First-principles data

Ba2CaAu3Sn4 in P-4m2 / r2SCAN / C11 77.9 GPa / C12 36.5 GPa / C13 44.4 GPa / C33 80.6 GPa / C66 24.6 GPa
Mn$_4$Al$_3$ in I4/mmm / r2SCAN / volume 11.8 A^3/atom